With an optimally tuned hybrid (PBE-based, with a spin-orbit correction), we obtain for monoclinic Sr3Ge2O7 (P2_1/c) a computed excess of the least direct gap over the band gap, by the optimally tuned hybrid of 0.00 eV. With an optimally tuned hybrid (PBE-based, with a spin-orbit correction), we obtain for calcite LuBO3 (R-3c) a computed excess of the least direct gap over the band gap, by the optimally tuned hybrid of 0.34 eV. Calculations on chalcopyrite GaInP2 with an optimally tuned hybrid (PBE-based, with a spin-orbit correction) yield a computed excess of the least direct gap over the band gap, by the optimally tuned hybrid of 0.00 eV. Calculations on Cu3SbSe3 (Pnma) with an optimally tuned hybrid (PBE-based, with a spin-orbit correction) yield a computed excess of the least direct gap over the band gap, by the optimally tuned hybrid of 0.20 eV. Calculations on tetragonal Ga2TeSe2 (I4_1md) with an optimally tuned hybrid (PBE-based, with a spin-orbit correction) yield a computed excess of the least direct gap over the band gap, by the optimally tuned hybrid of 0.10 eV. With an optimally tuned hybrid (PBE-based), we obtain for tetragonal CaC4O4 (I4_1/amd) a computed excess of the least direct gap over the band gap, by the optimally tuned hybrid of 0.07 eV, a tuned share of exact exchange at short range of 45.1 % and a spread of the Wannier function that it's tuned on of 2.47 Å². With an optimally tuned hybrid (PBE-based, with a spin-orbit correction), we obtain for cubic WSc2N4 (Fd-3m) a computed excess of the least direct gap over the band gap, by the optimally tuned hybrid of 0.00 eV.